compound & symmetry & theory & result \\
\hline
GaRuV$_{4}$ & P4/mmm, no. 123 & r²SCAN & E$_{f}$ -0.3 eV/atom \\
Mo$_{3}$B$_{2}$ (100) [P4/mbm] deposited on AgCu$_{2}$PS$_{4}$ (110) [Pmn2$_{1}$] & - & r²SCAN+rVV10 & minimum interfacial distance 1.84 angstrom; interface dipole -0.60 eV \\